DFT results

r2SCAN run on Sr2O(CN2) (R-3m) finished: mean Bader basin volume (Sr) = 17.6 Å³, mean Bader basin volume (C) = 7.9 Å³, mean Bader basin volume (O) = 18.7 Å³, mean Bader basin volume (N) = 19.8 Å³
r2SCAN run on BaAuGa (P63/mmc) finished: mean Bader basin volume (Ba) = 28.4 Å³, mean Bader basin volume (Au) = 32.7 Å³, mean Bader basin volume (Ga) = 24.6 Å³
r²SCAN+rVV10 run on TlIn5Br6 (C2/m) finished: mean Bader basin volume (Tl) = 32.7 Å³, mean Bader basin volume (In) = 31.4 Å³, mean Bader basin volume (Br) = 38.9 Å³
r2SCAN run on Sc4SnC2Sb (P-6m2) finished: mean Bader basin volume (Sc) = 10.8 Å³, mean Bader basin volume (Sn) = 33.3 Å³, mean Bader basin volume (C) = 18.4 Å³, mean Bader basin volume (Sb) = 31.8 Å³
r2SCAN run on Ag2Au4Zn5 (C2/m) finished: mean Bader basin volume (Ag) = 17.6 Å³, mean Bader basin volume (Au) = 21.3 Å³, mean Bader basin volume (Zn) = 12.6 Å³
r2SCAN run on InAl3N4 (Cm) finished: mean Bader basin volume (In) = 13.7 Å³, mean Bader basin volume (Al) = 4.0 Å³, mean Bader basin volume (N) = 16.8 Å³
r²SCAN+U run on RbTl2UI6 (R3) finished: mean Bader basin volume (Rb) = 30.9 Å³, mean Bader basin volume (Tl) = 35.3 Å³, mean Bader basin volume (U) = 24.7 Å³, mean Bader basin volume (I) = 56.3 Å³
r2SCAN run on Ca2PdPt2 (C2/c) finished: mean Bader basin volume (Ca) = 13.4 Å³, mean Bader basin volume (Pd) = 24.0 Å³, mean Bader basin volume (Pt) = 26.5 Å³
r2SCAN run on LaY2Sc2 (P4/mbm) finished: mean Bader basin volume (La) = 32.0 Å³, mean Bader basin volume (Y) = 30.5 Å³, mean Bader basin volume (Sc) = 29.4 Å³
r²SCAN+rVV10 run on Cs2NpPu2S6 (C2/m) finished: mean Bader basin volume (Cs) = 38.0 Å³, mean Bader basin volume (Np) = 19.5 Å³, mean Bader basin volume (Pu) = 20.6 Å³, mean Bader basin volume (S) = 32.9 Å³
r2SCAN run on Ta2Si2O8(SO4) (Cc) finished: mean Bader basin volume (Ta) = 9.1 Å³, mean Bader basin volume (Si) = 2.8 Å³, mean Bader basin volume (S) = 3.4 Å³, mean Bader basin volume (O) = 16.8 Å³
r2SCAN run on Mg2PdZn5 (I4/mmm) finished: mean Bader basin volume (Mg) = 5.6 Å³, mean Bader basin volume (Pd) = 22.3 Å³, mean Bader basin volume (Zn) = 17.6 Å³